First-principles data

Q: What does r²SCAN give for SnRb4O4 (P212121)?
A: The volume of the conventional unit cell (Z = 4) is 825.1 Å³ and the volume per atom is 22.92 Å³.

Q: What does GGA-PBE give for TiZrO4 (I-4m2)?
A: The volume of the conventional unit cell (12 atoms) is 157.3 Å³.

Task: estimate the PET-MAD-S 1.6 (machine-learned potential) result for GaAlO3 (Cm).
Answer: volume of the conventional unit cell (20 atoms) 198.8 Å³

Task: estimate the GGA-PBEsol result for Sc3B5AsP7 (Pm).
Answer: volume of the conventional unit cell (Z = 1) 238.4 Å³